Task: estimate the r2SCAN+D3 result for glassy GeAsTe (atomic ratio Ge:As:Te = 9:27:64) (remark: a learned potential made the glass).
Answer: formation energy E_f 0.096 eV/atom

Q: What does DFT (r2SCAN) give for amorphous Si85Sc15 oxynitride with 27% N (remark: a learned potential made the glass)?
A: The formation energy E_f is -2.431 eV/atom.

Task: estimate the DFT (r2SCAN) result for glassy Al16.9Si11.7Sc6La3O62.3 (remark: a learned potential made the glass).
Answer: formation energy E_f -3.188 eV/atom

Task: estimate the DFT (r2SCAN) result for amorphous Si50Y41Al9 oxide (remark: a learned potential made the glass).
Answer: formation energy E_f -3.295 eV/atom

Task: estimate the r2SCAN+D3 result for amorphous As39Sb7Se54 (remark: a learned potential made the glass).
Answer: formation energy E_f -0.044 eV/atom

Q: What does DFT (r2SCAN) give for amorphous Mg57Si43 oxide (remark: a learned potential made the glass)?
A: The formation energy E_f is -2.924 eV/atom.